Sc3Zr2Bi3 (P63/mcm) by r2SCAN → unsigned quadrupole coupling constant (QCC) of Zr 6.17 MHz, highest-frequency Zr NQR line 1.85 MHz, EFG tensor eigenvalue V_zz for Bi 13.4 ×10²¹ V/m², η_Q(Bi) 0.70, unsigned quadrupole coupling constant (QCC) of Bi 136 MHz, highest-frequency Bi NQR line 21.8 MHz
Ta4NiSi (P4/mcc) by r2SCAN → heat of formation -0.44 eV atom⁻¹
triclinic Ag2PO4 (P-1, No. 2) by r2SCAN → CBM effective mass 3.00 mₑ
TiRe (100) [Pm-3m]/CoO (100) [Fm-3m] interface by r²SCAN+rVV10 → minimum interfacial distance 1.92 Å, interfacial dipole shift 0.17 eV
trigonal Pd2CoO6 (P-31m, No. 162) by r²SCAN+U+rVV10 → energy above the convex hull 100 meV atom⁻¹, density 6.30 g/cm³
tetragonal Au2VTa2 (I4/mmm, No. 139) by r2SCAN → interband ε_2 at 3 eV 19, interband ε_2 at 5 eV 12
amorphous Ge50Si20Se30 by r²SCAN+rVV10 (remark: a learned potential made the glass) → electronic dielectric constant 14.2, static dielectric constant ε_0 19.8
MgWNi6 (P4/mmm) by r2SCAN → EFG tensor eigenvalue V_zz for Mg 0.17 ×10²¹ V/m², η_Q(Mg) 0.00, unsigned quadrupole coupling constant (QCC) of Mg 0.817 MHz, highest-frequency Mg NQR line 0.245 MHz, EFG tensor eigenvalue V_zz for W 1.26 ×10²¹ V/m², η_Q(W) 0.00
hexagonal Al3PdY2 (P63/mmc, No. 194) by r2SCAN → rigidity modulus 61.0 GPa, Young modulus 151 GPa, Poisson coefficient 0.24, density 5.17 g/cm³, K 95.1 GPa, universal anisotropy index (5G_V/G_R + K_V/K_R − 6) 0.01
tetragonal FeBaO4 (I41/a, No. 88) by r2SCAN → heat of formation -1.86 eV atom⁻¹
triclinic CuS2C2N2 (P-1, No. 2) by r²SCAN+rVV10 → centroid of the Cu-projected phonon DOS 160 cm^-1, centroid of the C-projected phonon DOS 750 cm^-1, centroid of the N-projected phonon DOS 586 cm^-1, centroid of the S-projected phonon DOS 249 cm^-1
trigonal PtNiSb2 (P-3m1, No. 164) by HSEsol (remark: without LO-TO splitting) → highest optical phonon frequency at Γ 242 cm^-1
ZrHfO4 (Pc, No. 7), W_Hf-F_O pair, ordered alloy structure by PBE0 (remark: some electrons of F_O–W_Hf(-2) may be the host's own; some electrons of F_O–W_Hf(-5) may be the host's own; F_O–W_Hf(-5) may not be converged) → (5−/2−) transition level above the valence band 5.60 eV
trigonal WPtSrO6 (P312, No. 149) by PBEsol → compression modulus 100 GPa
Y3Ag3TiS8 (R-3m) by HSE06 + spin-orbit coupling → intrinsic electron or hole concentration at 900 K 1.5e+16 per cm³
monoclinic SiSe2 (P21/c, No. 14), Mn_Si center, Wyckoff position 4e at (0.34, 0.15, 0.72) by r²SCAN+rVV10 with HSE06 band edges → unpaired electron count at charge +1 2, unpaired electron count at charge 0 3, unpaired electron count at charge -1 4, unpaired electron count at charge -2 5
YP3O9 (P21/m), (10-1) surface, ending in 2 O over 2 O by r2SCAN → surface energy per unit area 0.94 J/m^2
Ca3PI3 (I4132), at 600 K by r²SCAN+rVV10 → median velocity of the phonons responsible for heat conduction 1.8 km/s
film of AgZn on diamond (111) by r²SCAN with HSE06 band edges (remark: this method failed its lab check) → E_c − E_F at the interface 4.23 eV, E_F − E_v at the interface 1.06 eV
tetragonal Sn3PtPd12 (P4/mmm, No. 123) by r2SCAN → 4d orbital population per Pd atom (occupied states) 9.3, mean energy of the filled palladium 4d states measured from the Fermi level -2.72 eV, 5d orbital population per Pt atom (occupied states) 9.0, mean energy of the filled platinum 5d states measured from the Fermi level -2.63 eV, 5s orbital population per Sn atom (occupied states) 1.4, mean energy of the filled tin 5s states measured from the Fermi level -7.86 eV
cubic PaGe3 (Pm-3m, No. 221) by r2SCAN → interband ε_2 at 3 eV 24, interband ε_2 at 5 eV 11
trigonal PdCsO6Br (P312, No. 149), +1.5% (11-20) biaxial strain by r2SCAN → ΔE vs. the undeformed cell 1.940 meV atom⁻¹, ⟨σ_∥⟩ (tension positive) 1.480 GPa
rhombohedral Ir3NiSc2 (R-3m, No. 166) by r2SCAN → density of states at the Fermi level with spin-orbit coupling 0.71 per eV per atom, binding energy per atom relative to free atoms (SOC included) 6.09 eV atom⁻¹
RhPt9Cu2 (P4/mmm) by r2SCAN → Rh 4d partial density of states at the Fermi level per eV per Rh atom 1.27, Pt 5d partial density of states at the Fermi level per eV per Pt atom 0.89, Cu 3d partial density of states at the Fermi level per eV per Cu atom 0.30